Mg$_8$Bi in I4/mmm; r2SCAN; 6s-projected local density of states at the Fermi level per eV per bismuth atom: 0.019; 6p-projected local density of states at the Fermi level per eV per bismuth atom: 0.26
RbCaMnCl$_5$ in C2/c; r2SCAN+U+rVV10; mean Bader charge on rubidium atoms: 0.88 e; mean Bader charge on calcium atoms: 1.60 e; mean Bader charge on manganese atoms: 1.42 e; mean Bader charge on chlorine atoms: -0.78 e
HfO2 in Pca21, Mo migration by the interstitial mechanism, polar orthorhombic, charge +2; HSE06 (remark: If the spin changes on the way, to 2 unpaired electrons, the barrier in r2SCAN could be as low as 2.79 eV; If the spin changes on the way, to 2 unpaired electrons, the barrier in HSE06 could be as low as 2.98 eV); energy barrier for migration along [1 0 0]: 3.16 eV
Y$_3$ZnIn$_3$Ge$_2$ in P-62m; r2SCAN; V$_{zz}$ at the In nucleus: -5.07 ×10²¹ V/m²; EFG asymmetry parameter η at the In site: 0.50; In quadrupolar coupling constant C$_Q$ (absolute value): 94.7 MHz; maximum indium nuclear quadrupole resonance (NQR) frequency: 15.5 MHz; V$_{zz}$ at the Ge nucleus: -9.97 ×10²¹ V/m²; EFG asymmetry parameter η at the Ge site: 0.00
Ni$_4$CuZn$_2$ in Immm; r2SCAN + spin-orbit coupling; spin magnetization: 0.23 T
AcAu3Si in I4mm; r2SCAN; 3p orbital population per Si atom (occupied states): 3.1; occupied Si 3p band center relative to the Fermi level: -3.81 eV
cubic SiC$_2$N$_4$(100)/cubic PbS(100) interface; r2SCAN+rVV10; d$_{min}$ (film–substrate): 2.09 Å
KNa$_2$Np$_3$Se$_6$ in C2/m; r2SCAN+rVV10; mean Bader basin volume V$_{Bader}$ of K: 19.5 Å3; mean Bader basin volume V$_{Bader}$ of Na: 10.3 Å3; mean Bader basin volume V$_{Bader}$ of Np: 22.2 Å3; mean Bader basin volume V$_{Bader}$ of Se: 38.4 Å3
delta′-SrSiO$_3$, vacancy on the silicon sublattice (VSi), crystallographic site 4e, x/a = 0.16, y/b = 0.09, z/c = 0.41; HSE06; (-3/-4) thermodynamic transition level above the valence band edge: 4.00 eV; (-3/-4) thermodynamic transition level below the conduction band edge: 2.51 eV
SrBi2Te4 in R-3m; r2SCAN+rVV10; VBM-referenced center of mass of the occupied Te 5p partial DOS: -2.06 eV
CsAlF$_4$·2H$_2$O in C2/c; r2SCAN; √⟨u²⟩ per Cartesian component for Cs at 0 K: 0.048 Å; √⟨u²⟩ per Cartesian component for Al at 0 K: 0.050 Å; √⟨u²⟩ per Cartesian component for O at 0 K: 0.070 Å; √⟨u²⟩ per Cartesian component for H at 0 K: 0.129 Å; √⟨u²⟩ per Cartesian component for F at 0 K: 0.069 Å
Bi2OSF2 in Pmc21; r2SCAN+rVV10 (remark: has imaginary modes; without LO-TO splitting); highest Γ-point phonon frequency: 512 cm⁻¹
RhPd$_3$Ge$_4$ in Pm, neutral vacancy on the germanium sublattice (VGe) (site 2 of 4), calculated in a cell of 32 atoms; r2SCAN; average DOS within approximately ±0.4 eV of the Fermi level: 0.332 states/eV per atom
cubic BaF2 in Fm-3m, Mn on Ba's site; r2SCAN with HSE06 band edges; ZPL energy for electron capture by the +1 charge state: 5.09 eV; relaxation energy E$_{rel}$ (electron capture, initial charge +1): 2.60 eV; avg. phonon energy (e⁻ capture at q = +1): 52 meV; lower-bound Huang-Rhys factor for capture of an electron by the defect with charge +1: 49.8; photoluminescence peak energy for radiative recombination of a conduction-band electron with the defect in charge state +1: 2.49 eV
CmFeB in P4/nmm; r2SCAN; calculated energy gap: 0.0 eV
Sc$_2$InN in Cmcm; r2SCAN; log-log slope of magnetic moment versus volume: 0.24; bulk modulus B: 105 GPa
Hf$_2$MnSi$_2$ in P4/mbm; r2SCAN + spin-orbit coupling; spin magnetization: 0.37 T
ZrTa2Al4 in I4/mmm; HSE06; min. optical phonon freq. at Γ (imag. as negative): 104.3 cm⁻¹
PNF$_2$ in Cmc2$_1$, vacancy on the fluorine sublattice (VF); r2SCAN+rVV10 with HSE06 band edges (remark: further charges may be stable); E$_{ZPL}$ (hole capture, initial charge -1): 4.03 eV; d$_{FC}$ (hole capture, initial charge state -1): 1.30 eV; average phonon energy ⟨ħω⟩ for hole trapping at a defect of charge -1: 88 meV; lower-bound estimate of the Huang–Rhys parameter S for hole trapping in charge state -1: 14.8; classical nonradiative hole-trapping barrier (defect charge -1 before capture): 1.42 eV; free-to-bound emission peak (radiative hole capture, initial q = -1): 2.72 eV
CaMn$_2$P$_2$ in P-3m1, T/K = 300; r2SCAN; lattice thermal conductivity along the a axis within a single 100 nm grain: 6.5 W/(m K); b-axis lattice thermal conductivity of a single 100 nm grain: 6.5 W/(m K); lattice contribution to the thermal conductivity along c within one grain of size 100 nm: 5.1 W/(m K)
Ca$_3$AlN$_3$ in P2$_1$/c, lanthanum at the calcium position (LaCa), Wyckoff site 4e at 0.08, 0.14, 0.15, growth conditions giving the lowest defect formation energy; r2SCAN with HSE06 band edges (remark: further charges may be stable); defect formation energy E^f for a mid-gap Fermi level: 0.27 eV
Li$_2$TlGaSe$_4$ in I-4; r2SCAN + spin-orbit coupling; valence-band split-off energy: 0.39 eV; spin splitting of the valence band: 0.00 meV; conduction-electron spin splitting: 0.00 meV; spin-splitting coefficient α$_{CB}$: 0.07 eV Å
CoRuIr in Cmcm; r2SCAN; maximum spin moment within an atomic sphere: 1.93 Bohr magnetons
YAlO$_2$S in P4mm, T/K = 600; r2SCAN; cubic anharmonic force as a percentage of the harmonic force at classical thermal displacements: 18; 100 × τ$_{4ph}$⁻¹/τ$_{total}$⁻¹ for heat-carrying modes: 7; coherence contribution to lattice thermal conductivity in percent: 3